First-principles data

r2SCAN gives hexagonal EuRhCu$_{4}$ (space group #187) a maximum atomic magnetic moment μ$_{max}$ of 6.65 μB, a saturation magnetisation μ_0M_s of 0.85 T, an absolute spin polarisation at the Fermi level of 63 % and a FM stabilisation energy against the most favourable competing order of 5 meV per magnetic atom.

PBE gives hexagonal Cr$_{3}$Ru$_{3}$SiP$_{2}$ (space group #189) a maximum atomic magnetic moment μ$_{max}$ of 2.42 μB, a saturation magnetisation μ_0M_s of 0.00 T, an absolute spin polarisation at the Fermi level of 0.0 % and a FM stabilisation energy against the most favourable competing order of -95.3 meV per magnetic atom.